{"compound": "Ni2O(SO4)", "space_group": "I41/amd", "method": "r2SCAN+U", "magnetic moment [μB/formula unit]": 0.00}
{"compound": "CsOCN (cesium cyanate)", "space_group": "Ima2", "method": "r2SCAN", "net moment [μB/formula unit]": 0.00}
{"compound": "Hf3VC2Si2", "space_group": "P3m1", "method": "r2SCAN+rVV10", "remark": "another spin order may be lower", "net moment [μB/formula unit]": 0.73}
{"compound": "ThW6Se6S2", "space_group": "R-3", "method": "r2SCAN+rVV10", "net moment [μB/formula unit]": 0.00}
{"compound": "ZnCrP2O7", "space_group": "P-1", "method": "r2SCAN+U", "net magnetic moment [μB/formula unit]": 4.00}
{"compound": "Ni2ReSn", "space_group": "Fm-3m", "method": "LDA", "magnetic moment [μB per formula unit]": 0.00}
{"compound": "NaAlF4 (sodium tetrafluoroaluminate)", "space_group": "R-3m", "method": "r2SCAN", "total spin moment [μB per formula unit]": 0.00}
{"compound": "MnFeCoSi", "space_group": "F-43m", "method": "PBEsol", "total magnetic moment [μB per formula unit]": 4.00}
{"compound": "AcAgPb", "space_group": "P63mc", "method": "r2SCAN", "magnetic moment [μB per formula unit]": 0.00}
{"compound": "MnRuO4", "space_group": "P-421m", "method": "r2SCAN+U", "total spin moment per formula unit [μB]": 0.00}
{"compound": "Ni2SnSb", "space_group": "P-6m2", "method": "r2SCAN", "magnetic moment [μB per formula unit]": 0.00}
{"compound": "Y(OH)3 (yttrium(III) hydroxide)", "space_group": "R3c", "method": "r2SCAN+rVV10", "magnetic moment per formula unit [μB]": 0.00}